At the DFT-r2SCAN level, Cl on the O site (Cl_O) (3-fold site) in rhombohedral Ba1 Mn1 O8 S2 (R-3, rhombohedral) (1 in 32) (remark: doubtful: a label or description may not fit the structure that was computed) shows an average distance from the dopant site to its nearest neighbor of 2.385 Å.